BaZn2Sb2 [Pnma], at 300 K
functional: r²SCAN+rVV10
median phonon group velocity (heat-carrying modes, κ_max direction): 1.3 km/s
median lifetime of the phonons responsible for heat conduction along the easiest heat-flow direction: 6.6 ps

CuRuTeO6 [C2/c, #15], T = 300 K
functional: r2SCAN
median group speed of heat-carrying modes in the direction of poorest heat conduction: 1.7 km/s
median relaxation time τ of the heat carriers in the most thermally resistive direction: 8.1 ps

silicon sesquitelluride [P-31m, #162], T = 300 K
functional: r²SCAN+rVV10
median phonon group velocity (heat-carrying modes, κ_max direction): 1.7 km/s
median lifetime of the phonons responsible for heat conduction along the easiest heat-flow direction: 18 ps

InSbS4 [P2/m, #10], T = 600 K
functional: r²SCAN+rVV10
median phonon group velocity (heat-carrying modes, κ_max direction): 2.5 km/s
median lifetime of the phonons responsible for heat conduction along the easiest heat-flow direction: 6.5 ps